When the (010) surface of lead uranate (PbUO4) (No. 57) (against: TiO2) is calculated with HSE06, as a correction to r2SCAN+rVV10, the surface ionisation energy by HSE06 is 5.93 eV and the surface electron affinity by HSE06 is 2.87 eV.
We ran DFT-r2SCAN on LiCu2F4 (No. 11) and found that its energy above hull is 99 meV/atom, its cohesive energy is 3.83 eV/atom and its density is 4.48 g/cm³.
When Mg3Pd2Al7 (R-3m) is calculated with DFT-r2SCAN, the mean Bader basin volume (Mg) is 7.0 Å³, the mean Bader basin volume (Pd) is 30.1 Å³ and the mean Bader basin volume (Al) is 18.4 Å³.
We ran DFT-r2SCAN on La2Rh3AuSb4 (No. 115) and found that its nearest neighbours (Rh–Sb) is 2.58 Å, its nearest neighbours (Au–Sb) is 2.73 Å and its nearest neighbours (La–Sb) is 3.47 Å.
When LaScNiP2 (No. 186) is calculated with DFT-r2SCAN, the volume is 19 Å³ per atom.
We ran DFT-r2SCAN on Ba2Sr2Zn (No. 139) and found that its log moment slope with log volume is 0.68 and its hydrostatic bulk modulus is 13.8 GPa.
When Ba2MgPd2 (C2/m) is calculated with DFT-r2SCAN, the mean Bader charge (Ba) is 1.09 e, the mean Bader charge (Mg) is 1.30 e and the mean Bader charge (Pd) is -1.74 e.
We ran PET-MAD-S 1.6 (machine-learned potential) on ZrNi2In5 (No. 139) (under biaxial strain of +1.5% in the (001) plane) and found that its energy relative to the unstrained cell is 3.613 meV/atom and its mean in-plane stress, positive in tension is 2.047 GPa.
We ran DFT-r2SCAN on MgAlGeN3 (P61) and found that its volume is 11 Å³ per atom.
When Ba3As2O8(01-12) (R-3m) grown on Si(100) (Fd-3m), fit 2 is calculated with r2SCAN+rVV10, the work of separation is 1.07 J/m², the shortest distance across is 1.73 Å and the interface dipole is -2.05 eV.
When YCuSe2 (No. 14) is calculated with DFT-r2SCAN, the nearest neighbours (Cu–Se) is 2.43 Å and the nearest neighbours (Y–Se) is 2.87 Å.
We ran DFT-r2SCAN on Ta8NbMo2 (No. 12) and found that its states at the Fermi level is 0.99 per eV per atom.
When a Pd(100) (Fm-3m)/Lu2O3(100) (Ia-3) stack is calculated with r2SCAN+rVV10 with HSE06 band edges (remark: this method failed a lab check: a barrier's change between two metals on one substrate), the electron barrier is 3.28 eV and the hole barrier is 2.43 eV.
When C_Si at the NiSi2(110)/Si(110) interface (areal density 1.59 × 10¹⁴ cm⁻²) is calculated with DFT-HSE06 (remark: another sort of site lies lower; an idealized interface; the same calculation in r2SCAN failed its lab check), the energy relative to the main interface site (in place of Si, in the interior of Si) is 0.30 eV, the energy relative to the main interface site (in place of Si, in the third atomic layer of Si) is 0.20 eV, the energy relative to the main interface site (in place of Si, in the second atomic layer of Si) is 0.00 eV and the energy relative to the main interface site (in place of Si, in the interior of NiSi2) is 2.95 eV.
When MoCo2 (No. 63) (at 20 gigapascals) is calculated with r2SCAN+rVV10+SOC, the density of states within about 0.2 eV of the Fermi level is 0.932 states/eV per atom.
When aluminum orthovanadate (AlVO4) (No. 13) is calculated with DFT-HSE06, the calculated band gap is 2.8 eV.
We ran DFT-r2SCAN on MgNiPt2 (P4/mmm) and found that its width of hyperbolic range is 0.00 eV and its mean interband ε2 from 800 to 2500 nm is 63.
We ran r2SCAN+U on LiSr8Co14RuO32 (Pm) and found that its bulk modulus is 158 GPa.
We ran DFT-HSE06 on GeAs2Te4 (R-3m) and found that its calculated widest gap near the Fermi level is 0.429 eV and its calculated gap between filled and empty levels is 0.429 eV.
When MgInBr3 (Pnma) is calculated with r2SCAN+rVV10, the electron mass (along b) is 0.28 m_e, the electron mass (along a) is 0.48 m_e and the electron mass (along c) is 21 m_e.
When electrons in SrNb2O3(PO4)2 (R-3m) is calculated with r2SCAN + spin-orbit coupling, the highest power factor over relaxation time (300 K) is 30 ×10¹⁰ W/(m K² s), the highest power factor over relaxation time (600 K) is 62 ×10¹⁰ W/(m K² s) and the highest power factor over relaxation time (900 K) is 84 ×10¹⁰ W/(m K² s).
When BaZrGe3O9 (No. 188) is calculated with DFT-r2SCAN (remark: signs depend on the cell's orientation), the piezoelectric strain coefficient (d22) is 0.6 pC/N.
We ran rVV10 on an ultrathin sheet of MnAsSe4 (No. 12) (2 layers thick) and found that its cleavage energy is 0.5 J/m².
We ran DFT-r2SCAN on Cu4TiS4 (I-42m) and found that its energy of formation is -0.7 eV per atom.